Calculated properties

At the DFT (r2SCAN) level, Pt5Cu2In [Pbam] shows a Re(ε) at 633 nm of -14 and an imaginary part of the dielectric constant at a wavelength of 633 nm of 23.
At the DFT (r2SCAN) level, the Rh-Hf-Ga compound Rh$_{2}$HfGa [No. 123] shows a Re(ε) at 633 nm of 12 and an imaginary part of the dielectric constant at a wavelength of 633 nm of 19.
According to DFT (r2SCAN), Pt5Ag2ZnB2 [P4/mbm] has a Re(ε) at 633 nm of -4.5 and an imaginary part of the dielectric constant at a wavelength of 633 nm of 17.
At the DFT (r2SCAN) level, the Ca-Ir-Zn-Al compound Ca$_{2}$Ir$_{2}$Zn$_{3}$Al [No. 8] shows a Re(ε) at 633 nm of -6.0 and an imaginary part of the dielectric constant at a wavelength of 633 nm of 23.
At the r2SCAN+rVV10 level, the strontium lanthanum yttrium sulfide Sr$_{2}$LaYS$_{4}$ [No. 10] shows a Re(ε) at 633 nm of 0.10 and an imaginary part of the dielectric constant at a wavelength of 633 nm of 1.3.
At the DFT (r2SCAN) level, the niobium vanadium antimonide Nb$_{3}$V$_{3}$Sb$_{2}$ [No. 155] shows a Re(ε) at 633 nm of -0.15 and an imaginary part of the dielectric constant at a wavelength of 633 nm of 31.
At the DFT (r2SCAN) level, the strontium calcium ruthenium oxide SrCaRuO$_{4}$ [No. 107] shows a Re(ε) at 633 nm of 4.7 and an imaginary part of the dielectric constant at a wavelength of 633 nm of 0.17.
At the DFT (r2SCAN) level, the lanthanum nickel silicide La$_{2}$Ni$_{3}$Si [No. 194] shows a Re(ε) at 633 nm of 1.3 and an imaginary part of the dielectric constant at a wavelength of 633 nm of 30.
At the DFT (r2SCAN) level, Ca2Mg2Zn [Cmc21] shows a Re(ε) at 633 nm of -15 and an imaginary part of the dielectric constant at a wavelength of 633 nm of 11.
According to r2SCAN+rVV10, the La-In-Bi compound La$_{2}$In$_{3}$Bi$_{3}$ [No. 47] has a Re(ε) at 633 nm of -13 and an imaginary part of the dielectric constant at a wavelength of 633 nm of 18.
At the DFT (r2SCAN) level, the tantalum tungsten boride Ta$_{2}$WB$_{2}$ [No. 127] shows a Re(ε) at 633 nm of 3.3 and an imaginary part of the dielectric constant at a wavelength of 633 nm of 26.
At the DFT (r2SCAN) level, the In-Bi compound In$_{15}$Bi [No. 187] shows a Re(ε) at 633 nm of -44 and an imaginary part of the dielectric constant at a wavelength of 633 nm of 15.
According to DFT (r2SCAN), the palladium telluride Pd$_{3}$Te$_{2}$ [No. 155] has a Re(ε) at 633 nm of -4.0 and an imaginary part of the dielectric constant at a wavelength of 633 nm of 16.
According to DFT (r2SCAN), the strontium platinum gold germanide Sr$_{2}$PtAu$_{3}$Ge$_{4}$ [No. 115] has a Re(ε) at 633 nm of -5.2 and an imaginary part of the dielectric constant at a wavelength of 633 nm of 12.
At the DFT (r2SCAN) level, the Ba-Mg-Cu-Sn compound BaMgCuSn$_{2}$ [No. 119] shows a Re(ε) at 633 nm of 6.2 and an imaginary part of the dielectric constant at a wavelength of 633 nm of 15.
At the DFT (r2SCAN) level, the Sc-Pt-Zn compound ScPt$_{3}$Zn$_{2}$ [No. 164] shows a Re(ε) at 633 nm of -8.6 and an imaginary part of the dielectric constant at a wavelength of 633 nm of 11.